First-principles data

Formula  Space group  System  Functional  Remark  Result
tetragonal Mn2CoRhZn4  P4/mmm, no. 123  periodic 1/1 multilayer  HSE06  -  density of states within about 0.4 eV of the Fermi level 0.282 states/eV per atom; spin polarisation near the Fermi level -23.24 %; largest spin moment on one atom 4.222 μB
tetragonal WTiO4  I41md, no. 109  -  PBEsol  doubtful: the average over energy may be far from the value at the Fermi level itself, and can even change the other way  density of states within about 0.4 eV of the Fermi level 0.516 states/eV per atom
tetragonal iridium oxide  P42/mnm, no. 136  -  PBEsol  -  density of states within about 0.4 eV of the Fermi level 0.462 states/eV per atom
orthorhombic BaCo2S3  Cmcm, no. 63  -  r2SCAN+rVV10  -  density of states within about 0.4 eV of the Fermi level 0.522 states/eV per atom; spin polarisation near the Fermi level 0.89 %; largest spin moment on one atom 1.963 μB
trigonal HfNbN2  P-3m1, no. 164  periodic 2/2 multilayer  HSE06  -  density of states within about 0.4 eV of the Fermi level 0.169 states/eV per atom
orthorhombic PtPbSe  Pca21, no. 29  in the PtSnSe lattice  LDA  -  density of states within about 0.4 eV of the Fermi level 0.192 states/eV per atom
InPbTe  C2/m  -  r2SCAN+rVV10  -  density of states within about 0.4 eV of the Fermi level 0.186 states/eV per atom; highest zone-centre vibration of the computed cell 170.9 cm⁻¹
orthorhombic Pt2Al  Pnma, no. 62  -  PBEsol  -  density of states within about 0.4 eV of the Fermi level 0.368 states/eV per atom
orthorhombic W3S8O  Cmmm, no. 65  pressurized to 6 GPa  r2SCAN-L  -  density of states within about 0.4 eV of the Fermi level 0.500 states/eV per atom
rhombohedral Ti4CrN5  R-3m, no. 166  O substituting for N (ON) (site 3 of 3), doped with 20% oxygen  LDA  -  density of states within about 0.4 eV of the Fermi level 0.539 states/eV per atom; spin polarisation near the Fermi level 15.44 %; net spin moment of the cell 2.547 μB; largest spin moment on one atom 2.333 μB
G-phase MnAl12  -  Pb substituting for Mn (PbMn), 1 out of 4  r2SCAN  -  density of states within about 0.4 eV of the Fermi level 0.354 states/eV per atom
alpha-tin  Fd-3m, no. 227  -  r2SCAN+rVV10  -  density of states within about 0.4 eV of the Fermi level 0.057 states/eV per atom
cubic PdCu4In  F-43m, no. 216  Ga substituting for In (GaIn), 1 out of 4  AM05  -  density of states within about 0.4 eV of the Fermi level 0.374 states/eV per atom
orthorhombic HfZr3Ti4Ge4  Amm2, no. 38  -3.6% (010) biaxial strain  PBEsol  -  density of states within about 0.4 eV of the Fermi level 0.865 states/eV per atom; energy relative to the unstrained cell 49.37 meV/atom; mean in-plane stress, positive in tension -13.31 GPa
trigonal Sc4InGaS2  P-3m1, no. 164  periodic 2/2 multilayer  r2SCAN  -  density of states within about 0.4 eV of the Fermi level 0.511 states/eV per atom
trigonal Ag2Cu  P3m1, no. 156  Pd substituting for Ag (PdAg) (site 6 of 6), 1 out of 24  r2SCAN  -  density of states within about 0.4 eV of the Fermi level 0.266 states/eV per atom
orthorhombic In3B3PSb5  Pmm2, no. 25  -  HSE06  -  density of states within about 0.4 eV of the Fermi level 0.244 states/eV per atom
trigonal Cr2MoVN4  P3m1, no. 156  ordered P3m1 structure with 4% unlike-atom pairs  WC  -  density of states within about 0.4 eV of the Fermi level 0.565 states/eV per atom
Gd2BiO2  I4/mmm  Ce substituting for Gd, 25% Ce  r2SCAN  -  density of states within about 0.4 eV of the Fermi level 0.291 states/eV per atom; net spin moment of the cell 21.71 μB; largest spin moment on one atom 6.851 μB
triclinic InBiSbTe  P-1, no. 2  -  BLYP  -  density of states within about 0.4 eV of the Fermi level 0.353 states/eV per atom
orthorhombic Sc3Cu2Ga9  Immm, no. 71  neutral native Cu interstitial (Cu_i), periodic cell with 42 atoms  PBEsol  -  density of states within about 0.4 eV of the Fermi level 0.330 states/eV per atom
orthorhombic Nb5W  Cmmm, no. 65  -  HSEsol  -  density of states within about 0.4 eV of the Fermi level 0.952 states/eV per atom
Ti2VSi6  C222  -  r2SCAN  -  density of states within about 0.4 eV of the Fermi level 0.346 states/eV per atom
TaW2MoSe8  Cm  neutral W vacancy (site 2 of 2), 24-atom cell  N12  -  density of states within about 0.4 eV of the Fermi level 0.272 states/eV per atom